crystal & symmetry & system & theory & result \\
\hline
Bi$_3$NbO$_7$ & C222$_1$, No. 20 & holes & r2SCAN + spin-orbit coupling & S (900 K, doping 1e+18 cm⁻³) 797 uV/K; S (900 K, doping 1e+19 cm⁻³) 599 uV/K; S (900 K, doping 1e+20 cm⁻³) 401 uV/K; S (900 K, doping 1e+21 cm⁻³) 202 uV/K \\
anosovite-type tantalum(V) nitride & - & +3% axial strain in the [001] direction & GLLB-SC & calculated band-gap energy 2.56 eV \\
zinc-blende GaAs & F-43m & B on Ga's site next to C on As's site & r2SCAN & energy of the lowest-lying structure found with net charge -1 and pair distance 4.7 Å, referenced to the closest pair -0.36 eV \\
P-3m1 MgBr2(0001) on Pmn21 Cu2MgSiSe4(010) & - & - & r2SCAN+rVV10 & ideal work of separation 0.200 J m-2; minimum interfacial distance 3.65 Å; dipole-induced potential shift at the interface -0.135 eV \\